DFT results

MoSI in F-43m, no. 216; rev-vdW-DF2; total spin moment per formula unit: 0.00 μB
FeCo7 in P4/mmm; PBEsol; magnetic moment per formula unit: 14.30 μB
SrNi(CO3)2 in R-3; r2SCAN+U; magnetic moment: 0.00 μB/formula unit
Mn2SbN3 in Amm2, no. 38; PBE; total spin moment per formula unit: 2.30 μB